Calculated properties

theta-alumina, -1% uniaxial strain parallel to [010]
functional: DFT-PBEsol
frequency of the lowest Γ-point optical mode (negative values denote imaginary frequencies): 183.0 cm⁻¹
mean electronic dielectric constant ε$_{∞}$: 3.199
zero-frequency electronic refractive index (directional average): 1.788
observed: unstrained Al2O3 (phase not stated): electronic permittivity 3.13 (square of refractive index), refractive index 1.76 (mean index)

In$_{3}$GaSeS$_{3}$ [Pm], (001) biaxial strain, ε = -3%
functional: DFT-PBEsol
remark: doubtful: it relaxed to a cell whose proportions differ from the given one's by over 8%
frequency of the lowest Γ-point optical mode (negative values denote imaginary frequencies): 43.09 cm⁻¹

LuWO$_{4}$ [Cmmm]
functional: DFT-r2SCAN
frequency of the lowest Γ-point optical mode (negative values denote imaginary frequencies): 52.96 cm⁻¹

V3Mo5 [P4/mmm], -1% biaxial strain in the (001) plane
functional: DFT-PBEsol
frequency of the lowest Γ-point optical mode (negative values denote imaginary frequencies): 72.98 cm⁻¹